Calculated properties

Within HSE06, wurtzite-derived Mg2PN3 (-2.4% uniaxial strain along [010]) is found to have a longest P–neighbour distance in the first coordination sphere of 1.688 Å and an average transverse strain of 0.812 %.